At the r²SCAN level, Ca2Mg2GeSi (P4mm) shows a vibrational free energy (50 K) of 35 meV/atom, a vibrational free energy (100 K) of 32 meV/atom, a vibrational free energy (200 K) of 16 meV/atom, a vibrational free energy (298 K) of -10 meV/atom, a vibrational free energy (600 K) of -134 meV/atom and a vibrational free energy (1000 K) of -357 meV/atom.
At the r²SCAN level, a random substitutional alloy of Sr₀.₅La₀.₅Al₄ (I4/mmm) shows a mixing energy of 3.3 meV/atom, an interaction parameter of 0.066 eV per shared site, a density of 3.38 g/cm³ and a volume above Vegard's law of -0.1 %.